Simulation summary

According to PBE+D3(BJ), AlLuO<sub>3</sub> (P3m1) has a unit-cell volume (Z = 1) of 58.08 Å³.

According to r²SCAN, CaYMgAg (P4mm) has a volume of the conventional unit cell of 107.2 Å³, a number of atoms in the cell of 4 and a volume per atom of 26.81 Å³.

At the r²SCAN level, Ga<sub>3</sub>PBi<sub>2</sub> (P3m1) shows a cell volume V (6 atoms) of 167.3 Å³.

According to GGA-PBE, NaNbO3 (R3c) has a unit cell volume (hexagonal axes) of 370.8 Å³ and a number of atoms in the cell of 30.

According to GGA-PBEsol, KLiCdTe<sub>2</sub> (P3m1) has a unit cell volume of 155.5 Å³ and a number of atoms in the cell of 5.

At the r²SCAN+rVV10 level, NaLi3I4 (Pmn21) shows a conventional cell volume (16 atoms) of 549.6 Å³.

At the PBE+D3 level, CsCuS<sub>6</sub> (P-1) shows a unit cell volume (Z = 4) of 795.8 Å³ and a volume per atom of 24.87 Å³.

According to r²SCAN-L, SrPd<sub>2</sub>SnP (I4mm) has a unit cell volume of 209.2 Å³ and a number of formula units Z of 2.

According to MS1, In<sub>3</sub>Se<sub>2</sub> (R-3m) has a unit-cell volume (hexagonal axes) of 404.9 Å³ and a number of atoms in the cell of 15.

At the r²SCAN level, Hf3MoC4 (R-3m) shows a cell volume V (hexagonal axes) of 284.9 Å³, a number of formula units Z of 3 and a volume per atom of 11.87 Å³.

At the HSE06+D3 level, Sc<sub>2</sub>CBr<sub>2</sub> (R-3m) shows a volume of the conventional unit cell (hexagonal axes) of 285.2 Å³ and a number of atoms in the cell of 15.

According to GGA-PBEsol, hexagonal molybdenum monophosphide has a unit-cell volume (2 atoms) of 28.24 Å³ and a volume per atom of 14.12 Å³.

According to MACE-MPA-0 (machine-learned potential), D022 titanium trialuminide (I4/mmm) has a conventional cell volume of 124.6 Å³ and a number of formula units Z of 2.

According to GGA-PBE, cubic potassium tetrahydridoborate (F-43m) has a unit cell volume (24 atoms) of 303.8 Å³.

According to r²SCAN, Ca<sub>2</sub>MgSi<sub>6</sub> (P-3m1) has a volume of the unit cell (9 atoms) of 187.3 Å³.

According to GGA-PBEsol, RuIr<sub>2</sub>CuAl<sub>4</sub> (P4mm) has a cell volume (Z = 1) of 105.5 Å³.